Computed values

CuPN2 (space group I-42d) by HSE06 → unit cell volume (Z = 4) 153.1 Å³
NiAu4 (space group Im-3m) by PET-OMat-S (machine-learned potential) → cell volume V (Z = 2) 194.5 Å³
ScTiPd$_{6}$ (space group P4/mmm) by r2SCAN → unit cell volume (Z = 1) 121.6 Å³
Mg$_{3}$CoAl$_{2}$O$_{8}$ (space group C2/m) by r2SCAN+U → unit cell volume (28 atoms) 272.7 Å³
MnNiAl$_{2}$ (space group I4/mmm) by r2SCAN → cell volume 101.9 Å³, number of atoms in the cell 8
BaTi$_{2}$SnO$_{6}$ (space group P4/mmm) by PBEsol → unit cell volume (Z = 1) 122.1 Å³
Ti$_{2}$Ta$_{3}$V$_{3}$ (space group Immm) by r2SCAN → unit cell volume 257.4 Å³, number of formula units Z 2, volume per atom 16.09 Å³
Cd$_{2}$SSe (space group R-3m) by SevenNet-0 (machine-learned potential) → cell volume V (hexagonal axes) 267.4 Å³, number of formula units Z 3, volume per atom 22.28 Å³
roquesite (copper indium sulfide) by PBEsol → unit cell volume 332.5 Å³, number of atoms in the cell 16
MgAg$_{2}$PbSe$_{4}$ (space group I-42m) by PBEsol → unit cell volume (Z = 2) 440.0 Å³, volume per atom 27.50 Å³
Eu2NI (space group R-3m) by r2SCAN → cell volume V (hexagonal axes, 12 atoms) 298.0 Å³, volume per atom 24.83 Å³
Ta$_{3}$VO$_{10}$ (space group P1) by PBEsol → unit cell volume (14 atoms) 161.9 Å³
Ta$_{2}$RuCu (space group I4/mmm) by r2SCAN → unit cell volume 121.6 Å³, number of atoms in the cell 8
2H-tungsten disulfide (space group P6$_{3}$/mmc) by LDA → cell volume V 102.7 Å³, number of atoms in the cell 6
TaVNb2W2C6 (space group Amm2) by r2SCAN → volume of the conventional unit cell 254.2 Å³, number of atoms in the cell 24
Fe(OH)Cl (space group Cc) by r2SCAN+U → unit-cell volume (Z = 4) 212.8 Å³, volume per atom 13.30 Å³
CaGeF$_{4}$ (space group Amm2) by r2SCAN → volume of the unit cell 169.0 Å³, number of formula units Z 2, volume per atom 14.08 Å³
TiFe2Pt (space group P4/mmm) by r2SCAN → unit cell volume (4 atoms) 54.20 Å³, volume per atom 13.55 Å³
Au$_{2}$BrCl (space group I4$_{1}$md) by PBE → volume of the conventional unit cell 483.8 Å³, number of formula units Z 4, volume per atom 30.24 Å³
LuFe$_{6}$Sn$_{6}$ (space group P6/mmm) by r2SCAN → conventional cell volume (13 atoms) 225.2 Å³
Cu2MgSiS4 (space group Pmn21) by r2SCAN+rVV10 → volume of the conventional unit cell (16 atoms) 294.4 Å³
GaB$_{2}$As$_{3}$ (space group Cmc2$_{1}$) by MACE-MPA-0 (machine-learned potential) → volume of the conventional unit cell (24 atoms) 397.6 Å³
Ge$_{2}$SiC (space group P-4m2) by PBEsol → cell volume (Z = 1) 65.10 Å³, volume per atom 16.28 Å³
NbWHfC$_{3}$ (space group P3m1) by PET-MAD-S 1.6 (machine-learned potential) → unit cell volume 84.95 Å³, number of atoms in the cell 6